{"formula": "francium sodium lithium selenide (Fr₂NaLiSe₂)", "sg": "P4̄m2, No. 115", "case": "uniaxial [100] strain of +3%", "xc": "DFT-PBEsol", "median of the energy distribution of optical transitions [eV]": 5.163, "elastic strain energy [meV/atom]": 2.181, "axial stress under uniaxial loading (tensile positive) [GPa]": 0.755}
{"formula": "ZrTeSe₄", "sg": "P2/m, No. 10", "case": "Hf_Zr, 1 of 4 replaced", "xc": "DFT (LDA)", "median of the energy distribution of optical transitions [eV]": 2.289}
{"formula": "wadsleyite (Mg₂SiO₄)", "sg": "Imma, No. 74", "case": "P = 10 GPa", "xc": "DFT-PBEsol", "median of the energy distribution of optical transitions [eV]": 12.54}
{"formula": "B₈N₂AsP₃Sb₂", "sg": "C2, No. 5", "xc": "DFT-PBEsol", "median of the energy distribution of optical transitions [eV]": 5.099}
{"formula": "ScHSSe", "sg": "Cmc21", "case": "+3% biaxial strain in the (010) plane, other dimensions held", "xc": "rev-vdW-DF2", "median of the energy distribution of optical transitions [eV]": 4.457, "elastic strain energy [meV/atom]": 12.56, "average of the two in-plane principal stresses (tension taken as positive) [GPa]": 3.034}
{"formula": "Sn₂BiGaSe₂S₃", "sg": "Cm, No. 8", "xc": "DFT-PBEsol", "median of the energy distribution of optical transitions [eV]": 2.700}
{"formula": "lead lanthanum niobium oxide (Pb₂LaNbO₆)", "sg": "C2/m, No. 12", "xc": "DFT-r2SCAN", "median of the energy distribution of optical transitions [eV]": 6.227}
{"formula": "VSeSH", "sg": "Pm, No. 6", "xc": "HSE06+BSE", "median of the energy distribution of optical transitions [eV]": 3.542}
{"formula": "cesium scandium selenide (CsScSe₂)", "sg": "Immm, No. 71", "case": "P = 8 GPa", "xc": "DFT-PBEsol", "median of the energy distribution of optical transitions [eV]": 4.831}
{"formula": "cesium ytterbium fluoride (CsYbF₃)", "sg": "Pm3̄m, No. 221", "xc": "DFT-r2SCAN", "remark": "4f levels left out", "median of the energy distribution of optical transitions [eV]": 14.67}
{"formula": "PbGe2Si5", "sg": "Pmm2", "xc": "TASK", "median of the energy distribution of optical transitions [eV]": 4.160}
{"formula": "lanthanum aluminum titanium oxide (LaAlTiO₅)", "sg": "C2/c, No. 15", "xc": "DFT-r2SCAN", "median of the energy distribution of optical transitions [eV]": 8.604}
{"formula": "RhPSe", "sg": "P2₁3, No. 198", "xc": "DFT-HSE06", "median of the energy distribution of optical transitions [eV]": 4.421}
{"formula": "yttrium lutetium tantalum oxide (YLuTa₂O₈)", "sg": "I4̄, No. 82", "xc": "DFT-PBEsol", "median of the energy distribution of optical transitions [eV]": 8.449}
{"formula": "NaTePO5", "sg": "P-1", "xc": "DFT-HSE06", "median of the energy distribution of optical transitions [eV]": 11.11}
{"formula": "YAlO₂S", "sg": "P4mm, No. 99", "xc": "LAK", "median of the energy distribution of optical transitions [eV]": 8.771}